First-principles data

Compound & Space group & Functional & Distance to the convex hull [meV per atom] & Crystal binding energy relative to isolated atoms [eV atom⁻¹] & DOS at the Fermi level [per eV per atom] & Unrenormalised electronic heat capacity coefficient [mJ/(mol K²)] & Calculated density [g/cm³] & Energy of formation including the spin-orbit interaction [eV atom⁻¹] \\
\hline
tetragonal Ir4Al & I4/m, tetragonal & DFT (r2SCAN) & 87 & 6.75 & 0.83 & 9.75 & 18.75 & -0.322 \\